{"formula": "monoclinic Dy2O3", "sg": "C2/m", "expt.": "Dy2O3 (C-type, Ia-3): standard entropy 149.8 J/(mol K) (298.15 K)", "xc": "DFT (r2SCAN)", "vibrational entropy at 50 K [J/(mol K)]": 10.5, "vibrational entropy at 100 K [J/(mol K)]": 33.5, "vibrational entropy at 200 K [J/(mol K)]": 79.5, "vibrational entropy at 298 K [J/(mol K)]": 116.5, "vibrational entropy at 600 K [J/(mol K)]": 194.5, "vibrational entropy at 1000 K [J/(mol K)]": 256.0}
{"formula": "Mg2AgSn", "sg": "P4/mmm", "xc": "DFT (r2SCAN)", "energy above the convex hull [meV per atom]": 71, "cohesive energy of the solid [eV atom⁻¹]": 2.52, "electronic density of states at the Fermi level N(EF) [per eV per atom]": 0.31, "bare Sommerfeld coefficient [mJ/(mol K²)]": 2.92, "ρ [g/cc]": 5.60, "formation energy with SOC [eV atom⁻¹]": -0.137}
{"formula": "CuSbF7", "sg": "Imma", "xc": "DFT (r2SCAN)", "vibrational entropy at 50 K [J/(mol K)]": 35.1, "vibrational entropy at 100 K [J/(mol K)]": 85.5, "vibrational entropy at 200 K [J/(mol K)]": 173.7, "vibrational entropy at 298 K [J/(mol K)]": 241.2, "vibrational entropy at 600 K [J/(mol K)]": 381.6, "vibrational entropy at 1000 K [J/(mol K)]": 491.4}
{"formula": "Ti3Se", "sg": "I-4", "xc": "DFT (r2SCAN)", "energy above the convex hull [meV per atom]": 0.0, "cohesive energy of the solid [eV atom⁻¹]": 4.85, "electronic density of states at the Fermi level N(EF) [per eV per atom]": 0.77, "bare Sommerfeld coefficient [mJ/(mol K²)]": 7.24, "ρ [g/cc]": 5.69}
{"formula": "Ba2CaMg3", "sg": "P4/mmm", "xc": "DFT (r2SCAN)", "energy above the convex hull [meV per atom]": 37, "cohesive energy of the solid [eV atom⁻¹]": 1.93, "electronic density of states at the Fermi level N(EF) [per eV per atom]": 0.77, "bare Sommerfeld coefficient [mJ/(mol K²)]": 10.86, "ρ [g/cc]": 2.81}
{"formula": "MgWCo4Ga2", "sg": "P4/mmm", "xc": "PBEsol+DMFT", "Sommerfeld constant [mJ/(mol K²)]": 52.216}
{"formula": "La5Sn2Se2", "sg": "Cmce", "xc": "r²SCAN+rVV10", "energy above the convex hull [meV per atom]": 104, "cohesive energy of the solid [eV atom⁻¹]": 5.13, "electronic density of states at the Fermi level N(EF) [per eV per atom]": 0.65, "bare Sommerfeld coefficient [mJ/(mol K²)]": 13.86, "ρ [g/cc]": 6.71, "formation energy with SOC [eV atom⁻¹]": -1.408}
{"formula": "Y3AuS6", "sg": "P-1", "xc": "DFT (r2SCAN)", "vibrational entropy at 50 K [J/(mol K)]": 33, "vibrational entropy at 100 K [J/(mol K)]": 100, "vibrational entropy at 200 K [J/(mol K)]": 221, "vibrational entropy at 298 K [J/(mol K)]": 309, "vibrational entropy at 600 K [J/(mol K)]": 475, "vibrational entropy at 1000 K [J/(mol K)]": 601}
{"formula": "ThMgZn4", "sg": "P6/mmm", "xc": "DFT (r2SCAN)", "energy above the convex hull [meV per atom]": 0.0, "cohesive energy of the solid [eV atom⁻¹]": 2.55, "electronic density of states at the Fermi level N(EF) [per eV per atom]": 0.40, "bare Sommerfeld coefficient [mJ/(mol K²)]": 5.70, "ρ [g/cc]": 7.55, "formation energy with SOC [eV atom⁻¹]": -0.294}
{"formula": "La2MgAg3Sn4", "sg": "P-4m2", "xc": "DFT (r2SCAN)", "energy above the convex hull [meV per atom]": 21, "cohesive energy of the solid [eV atom⁻¹]": 3.62, "electronic density of states at the Fermi level N(EF) [per eV per atom]": 0.32, "bare Sommerfeld coefficient [mJ/(mol K²)]": 7.5, "ρ [g/cc]": 7.30, "formation energy with SOC [eV atom⁻¹]": -0.495}
{"formula": "ZnWN2", "sg": "P63mc", "xc": "DFT (r2SCAN)", "vibrational entropy at 50 K [J/(mol K)]": 4.4, "vibrational entropy at 100 K [J/(mol K)]": 18.4, "vibrational entropy at 200 K [J/(mol K)]": 47.6, "vibrational entropy at 298 K [J/(mol K)]": 73.2, "vibrational entropy at 600 K [J/(mol K)]": 131.2, "vibrational entropy at 1000 K [J/(mol K)]": 179.2}
{"formula": "Ca2Pd4CuGa3", "sg": "P-4m2", "xc": "DFT (r2SCAN)", "energy above the convex hull [meV per atom]": 44, "cohesive energy of the solid [eV atom⁻¹]": 3.98, "electronic density of states at the Fermi level N(EF) [per eV per atom]": 0.36, "bare Sommerfeld coefficient [mJ/(mol K²)]": 8.5, "ρ [g/cc]": 7.08}
{"formula": "Y3NiSn3", "sg": "C2/m", "xc": "DFT (r2SCAN)", "energy above the convex hull [meV per atom]": 15, "cohesive energy of the solid [eV atom⁻¹]": 4.60, "electronic density of states at the Fermi level N(EF) [per eV per atom]": 0.50, "bare Sommerfeld coefficient [mJ/(mol K²)]": 8.33, "ρ [g/cc]": 6.61, "formation energy with SOC [eV atom⁻¹]": -0.777}
{"formula": "CePt3Si", "sg": "P4mm", "expt.": "Sommerfeld coefficient 390 mJ/(mol K²) (CePt3B type, normal state)", "xc": "DFT (r2SCAN)", "energy above the convex hull [meV per atom]": 0.0, "cohesive energy of the solid [eV atom⁻¹]": 6.29, "electronic density of states at the Fermi level N(EF) [per eV per atom]": 0.83, "bare Sommerfeld coefficient [mJ/(mol K²)]": 9.75, "ρ [g/cc]": 13.64, "formation energy with SOC [eV atom⁻¹]": -1.132}
{"formula": "Ba2Mn(PO4)2", "sg": "P21/c", "xc": "r²SCAN+U", "vibrational entropy at 50 K [J/(mol K)]": 34, "vibrational entropy at 100 K [J/(mol K)]": 98, "vibrational entropy at 200 K [J/(mol K)]": 205, "vibrational entropy at 298 K [J/(mol K)]": 289, "vibrational entropy at 600 K [J/(mol K)]": 472, "vibrational entropy at 1000 K [J/(mol K)]": 624}
{"formula": "TiPtAu", "sg": "P4/nmm", "xc": "DFT (r2SCAN)", "energy above the convex hull [meV per atom]": 0.0, "cohesive energy of the solid [eV atom⁻¹]": 5.38, "electronic density of states at the Fermi level N(EF) [per eV per atom]": 0.41, "bare Sommerfeld coefficient [mJ/(mol K²)]": 2.88, "ρ [g/cc]": 15.04, "formation energy with SOC [eV atom⁻¹]": -0.783}